Q: What does PET-MAD-S 1.6 (machine-learned potential) give for PtTe5 [Cmmm]?
A: The unit-cell volume is 376.5 Å³ and the number of atoms in the cell is 12.

Task: estimate the PET-OMAD-S (machine-learned potential) result for KMgSb [P4/nmm].
Answer: unit-cell volume (Z = 2) 186.4 Å³

Q: What does LDA give for CoNiAu2Sn8 [I4/mmm]?
A: The cell volume is 515.6 Å³ and the number of atoms in the cell is 24.

Q: What does PET-OMat-S (machine-learned potential) give for NbPt2Al5 [Fmmm]?
A: The unit-cell volume is 497.8 Å³ and the number of atoms in the cell is 32.